Calculated properties

rubidium cobalt neptunium selenide (RbCoNpSe<sub>3</sub>) (P2<sub>1</sub>/m, no. 11) | r²SCAN+rVV10 | enthalpy of formation: -1.27 eV atom⁻¹
matlockite-type SrClF (P4/nmm, no. 129), valence-band holes | r²SCAN+SOC (remark: The holes are so heavy that they may hop rather than move in bands, which the calculation assumes) | peak τ-scaled power factor σS²/τ at room temperature: 12 ×10¹⁰ W/(m K² s) | peak τ-scaled power factor σS²/τ at 600 K: 24 ×10¹⁰ W/(m K² s) | peak τ-scaled power factor σS²/τ at 900 K: 27 ×10¹⁰ W/(m K² s)
NaCl-type SnSe | r²SCAN+SOC (remark: The undoped crystal's own electrons and holes change the coefficient by 10 μV/K or more up to 10¹⁸ per cm³ at 300 K, up to 10¹⁹ at 600 K and up to 10²⁰ at 900 K, and the second set's often at heavier doping and lower temperature too. Those values, of which some even have their sign reversed, hang on the gap, and on giving electrons and holes the same relaxation time. r2SCAN usually makes a gap too narrow. HSE06 gives these bands a gap of 0.20 eV) | thermoelectric power of the undoped crystal at room temperature: -72 μV K⁻¹ | thermoelectric power of the undoped crystal at 600 K: -34 μV K⁻¹ | thermoelectric power of the undoped crystal at 900 K: -8 μV K⁻¹
LaYRhPd (Amm2) | DFT (r2SCAN) | imaginary part of the interband dielectric function at 0.5 eV: 34 | imaginary part of the interband dielectric function at 0.75 eV: 31 | imaginary part of the interband dielectric function at 1 eV: 33 | imaginary part of the interband dielectric function at 1.25 eV: 25 | imaginary part of the interband dielectric function at 1.5 eV: 20 | imaginary part of the interband dielectric function at 2 eV: 21
P63/m Si3N4(10-10) on Fd-3m Ge(110) | r²SCAN+rVV10 | work of separation: 2.12 J/m^2 | smallest cross-interface atomic separation: 1.90 angstrom | interface dipole Δ: 1.47 eV
3R-WS2 (R3m), +1.2% uniaxial strain along [1-100] | r²SCAN+D3(BJ) | calculated lowest direct bandgap: 1.892 eV; vs measured: unstrained WS2 (3R, R3m): smallest direct gap = 2.06 eV (77 K, A exciton transition energy, exciton binding not added)
magnesium gallium aluminum selenide (MgGaAlSe<sub>4</sub>) (I-4, no. 82), electrons as charge carriers | HSE06+SOC | 900 K Seebeck coefficient when doped to 1e+18 carriers per cubic centimeter: -502 μV K⁻¹ | 900 K Seebeck coefficient when doped to 1e+19 carriers per cubic centimeter: -313 μV K⁻¹ | 900 K Seebeck coefficient when doped to 1e+20 carriers per cubic centimeter: -182 μV K⁻¹ | 900 K Seebeck coefficient when doped to 1e+21 carriers per cubic centimeter: -115 μV K⁻¹
Ag(100)–1L-PtS<sub>2</sub> interface | r²SCAN+rVV10 | unrelaxed work of separation W<sub>sep</sub>: 0.882 J/m^2 | out-of-plane spacing between the 2D layer and the electrode: 2.43 angstrom | contact work function: 4.34 eV | VL shift on addition of the two-dimensional layer: 0.706 eV
intermetallic Ti<sub>2</sub>Nb<sub>3</sub>Ru<sub>5</sub> (P4/mmm, no. 123), 2.5 GPa | hybrid DFT (HSE06) | calculated E<sub>gap</sub>: 0.00 eV
lead zirconium titanium oxide (Pb<sub>2</sub>ZrTiO<sub>6</sub>) (Cm, no. 8) | DFT-PBEsol | bulk modulus K: 117 GPa; vs measured: PbZr0.5Ti0.5O3 (alloy): bulk modulus = 76 GPa (ceramic, sample possibly porous)
strontium lanthanum chromium oxide (SrLaCrO<sub>4</sub>) (I4mm, no. 107) | r²SCAN+U (remark: without LO-TO splitting) | highest phonon wavenumber at q = 0 (without LO–TO splitting): 634 cm^-1
SbAsTe<sub>3</sub> (C2/m, no. 12) | r²SCAN+rVV10 | principal component of the electric field gradient at the antimony site: 3.61 ×10²¹ V/m² | Sb-site field-gradient asymmetry parameter: 0.10 | absolute value of eQV_zz/h at the antimony nucleus: 47.5 MHz | highest pure quadrupole resonance frequency of antimony: 14.2 MHz | principal component of the electric field gradient at the arsenic site: -10.8 ×10²¹ V/m² | As-site field-gradient asymmetry parameter: 0.01